r2SCAN+rVV10 shifted to the HSE06 gap gives Na2Ba3PaS6 (C2/m) a theoretical offset of the absorption onset above the band gap of 0.36 eV, a direct-transition absorption onset at α = 10 × 10⁴ cm⁻¹ of 4.39 eV, an α_direct at λ = 589 nm of 0.66 per μm and an ideal PCE at 0.5 μm absorber thickness (direct transitions only) of 13.8 %. r2SCAN+rVV10 shifted to the HSE06 gap gives K2S2 (P63/mmc, #194) a theoretical offset of the absorption onset above the band gap of 0.04 eV, a direct-transition absorption onset at α = 10 × 10⁴ cm⁻¹ of 3.72 eV, an α_direct at λ = 589 nm of 0.00 per μm and an ideal PCE at 0.5 μm absorber thickness (direct transitions only) of 6.9 %. r2SCAN+rVV10 shifted to the HSE06 gap gives BiHoRb2Se4 (P2/m, #10) (remark: 4f levels left out) a theoretical offset of the absorption onset above the band gap of 0.31 eV, a direct-transition absorption onset at α = 10 × 10⁴ cm⁻¹ of 3.19 eV, an α_direct at λ = 589 nm of 0.00 per μm and an ideal PCE at 0.5 μm absorber thickness (direct transitions only) of 7.9 %. r2SCAN+rVV10 shifted to the HSE06 gap gives KSbSeS (C2, #5) a theoretical offset of the absorption onset above the band gap of 0.19 eV, a direct-transition absorption onset at α = 10 × 10⁴ cm⁻¹ of 2.76 eV, an α_direct at λ = 589 nm of 0.97 per μm and an ideal PCE at 0.5 μm absorber thickness (direct transitions only) of 18.6 %. r2SCAN+U shifted to the HSE06 gap predicts that MoBaF6 (P-1, #2) has a theoretical offset of the absorption onset above the band gap of 2.90 eV, a direct-transition absorption onset at α = 10 × 10⁴ cm⁻¹ of 5.97 eV, an α_direct at λ = 589 nm of 0.00 per μm and an ideal PCE at 0.5 μm absorber thickness (direct transitions only) of 1.2 %. r2SCAN shifted to the HSE06 gap predicts that CaCeN2 (I41/amd) has a theoretical offset of the absorption onset above the band gap of 0.24 eV, a direct-transition absorption onset at α = 10 × 10⁴ cm⁻¹ of 2.50 eV, an α_direct at λ = 589 nm of 0.00 per μm and an ideal PCE at 0.5 μm absorber thickness (direct transitions only) of 14.9 %. r2SCAN shifted to the HSE06 gap gives Ag2EuSrTe2F2 (P4mm, #99) a theoretical offset of the absorption onset above the band gap of 0.65 eV, a direct-transition absorption onset at α = 10 × 10⁴ cm⁻¹ of 2.82 eV, an α_direct at λ = 589 nm of 0.22 per μm and an ideal PCE at 0.5 μm absorber thickness (direct transitions only) of 11.7 %. r2SCAN+rVV10 shifted to the HSE06 gap gives C32H26O2 (P-1, #2) a theoretical offset of the absorption onset above the band gap of 0.00 eV, a direct-transition absorption onset at α = 10 × 10⁴ cm⁻¹ of 2.25 eV, an α_direct at λ = 589 nm of 0.00 per μm and an ideal PCE at 0.5 μm absorber thickness (direct transitions only) of 12.0 %. r2SCAN+rVV10 shifted to the HSE06 gap gives UCdK2S4 (P2/m, #10) a theoretical offset of the absorption onset above the band gap of 0.30 eV, a direct-transition absorption onset at α = 10 × 10⁴ cm⁻¹ of 3.17 eV, an α_direct at λ = 589 nm of 0.00 per μm and an ideal PCE at 0.5 μm absorber thickness (direct transitions only) of 6.1 %. r2SCAN+U+rVV10 shifted to the HSE06 gap predicts that Co2MgKCl8 (P-1, #2) has a theoretical offset of the absorption onset above the band gap of 0.04 eV, a direct-transition absorption onset at α = 10 × 10⁴ cm⁻¹ of 0.49 eV, an α_direct at λ = 589 nm of 4.6 per μm and an ideal PCE at 0.5 μm absorber thickness (direct transitions only) of 9.3 %. r2SCAN+rVV10 shifted to the HSE06 gap predicts that GaSrCsSe3 (Cmcm, #63) has a theoretical offset of the absorption onset above the band gap of 0.13 eV, a direct-transition absorption onset at α = 10 × 10⁴ cm⁻¹ of 4.20 eV, an α_direct at λ = 589 nm of 0.00 per μm and an ideal PCE at 0.5 μm absorber thickness (direct transitions only) of 15.3 %. r2SCAN shifted to the HSE06 gap gives TaNpO6 (C2/m, #12) a theoretical offset of the absorption onset above the band gap of 0.74 eV, a direct-transition absorption onset at α = 10 × 10⁴ cm⁻¹ of 3.38 eV, an α_direct at λ = 589 nm of 0.00 per μm and an ideal PCE at 0.5 μm absorber thickness (direct transitions only) of 2.9 %. r2SCAN+rVV10 shifted to the HSE06 gap predicts that PdTl2I2Cl4 (C2/m, #12) has a theoretical offset of the absorption onset above the band gap of 0.02 eV, a direct-transition absorption onset at α = 10 × 10⁴ cm⁻¹ of 1.22 eV and an ideal PCE at 0.5 μm absorber thickness (direct transitions only) of 32.9 %. r2SCAN shifted to the HSE06 gap gives Ag2Rb3HAs4O14 (P-1, #2) a theoretical offset of the absorption onset above the band gap of 0.01 eV, a direct-transition absorption onset at α = 10 × 10⁴ cm⁻¹ of 2.36 eV, an α_direct at λ = 589 nm of 0.00 per μm and an ideal PCE at 0.5 μm absorber thickness (direct transitions only) of 9.6 %. r2SCAN+U shifted to the HSE06 gap gives LaCuFeO6 (P1, #1) a theoretical offset of the absorption onset above the band gap of 0.15 eV, a direct-transition absorption onset at α = 10 × 10⁴ cm⁻¹ of 2.55 eV, an α_direct at λ = 589 nm of 0.00 per μm and an ideal PCE at 0.5 μm absorber thickness (direct transitions only) of 14.1 %. r2SCAN shifted to the HSE06 gap predicts that KNa3Ag2As2 (Pm) has a theoretical offset of the absorption onset above the band gap of 0.51 eV, a direct-transition absorption onset at α = 10 × 10⁴ cm⁻¹ of 1.87 eV, an α_direct at λ = 589 nm of 23 per μm and an ideal PCE at 0.5 μm absorber thickness (direct transitions only) of 19.8 %.